Zn(N3)2 (P21/c), electrons; r2SCAN with spin–orbit coupling (remark: The electrons are so heavy that they may hop rather than move in bands, which the calculation assumes); maximum PF/τ at room temperature 8.1 ×10¹⁰ W/(m K² s); maximum PF/τ at 600 K 11 ×10¹⁰ W/(m K² s); maximum PF/τ at 900 K 14 ×10¹⁰ W/(m K² s)
CuIn2AsTe2 (I-4m2), holes; r2SCAN with spin–orbit coupling (remark: The undoped crystal's own electrons and holes change the coefficient by 10 μV/K or more up to 10¹⁹ per cm³ at 300 K, up to 10¹⁹ at 600 K and up to 10²⁰ at 900 K, and the second set's often at heavier doping and lower temperature too. Those values, of which some even have their sign reversed, hang on the gap, and on giving electrons and holes the same relaxation time. r2SCAN usually makes a gap too narrow. HSE06 gives these bands a gap of 0.44 eV); maximum PF/τ at 900 K 36 ×10¹⁰ W/(m K² s)
Mg15ZnO16 (P4/mmm), holes; r2SCAN with spin–orbit coupling; maximum PF/τ at room temperature 6.1 ×10¹⁰ W/(m K² s); maximum PF/τ at 600 K 12 ×10¹⁰ W/(m K² s)
K3VO(CO3)(O2)2 (Cm), holes; r2SCAN with spin–orbit coupling (remark: The holes are so heavy that they may hop rather than move in bands, which the calculation assumes); maximum PF/τ at room temperature 2.6 ×10¹⁰ W/(m K² s); maximum PF/τ at 600 K 1.6 ×10¹⁰ W/(m K² s); maximum PF/τ at 900 K 1.4 ×10¹⁰ W/(m K² s)
Bi2Hg3S2Cl8 (C2/m), electrons; r2SCAN with spin–orbit coupling; maximum PF/τ at room temperature 7.2 ×10¹⁰ W/(m K² s); maximum PF/τ at 600 K 9.3 ×10¹⁰ W/(m K² s); maximum PF/τ at 900 K 8.9 ×10¹⁰ W/(m K² s)
Ag2CdSiTe3Se (Cm), electrons; HSE06 with spin–orbit coupling; maximum S²σ/τ at room temperature for abs(S) ≥ 100 μV/K 1.3 ×10¹⁰ W/(m K² s); maximum S²σ/τ at 600 K for abs(S) ≥ 100 μV/K 7.1 ×10¹⁰ W/(m K² s); maximum S²σ/τ at 900 K for abs(S) ≥ 100 μV/K 22 ×10¹⁰ W/(m K² s)
zeolite Li-A(BW) (LiAlSiO4·H2O), electrons; r2SCAN with spin–orbit coupling; maximum PF/τ at room temperature 3.0 ×10¹⁰ W/(m K² s); maximum PF/τ at 600 K 8.4 ×10¹⁰ W/(m K² s); maximum PF/τ at 900 K 15 ×10¹⁰ W/(m K² s)
AgAlTeS (I212121), electrons; HSE06 with spin–orbit coupling; maximum PF/τ at room temperature 1.9 ×10¹⁰ W/(m K² s); maximum PF/τ at 600 K 5.3 ×10¹⁰ W/(m K² s); maximum PF/τ at 900 K 9.5 ×10¹⁰ W/(m K² s)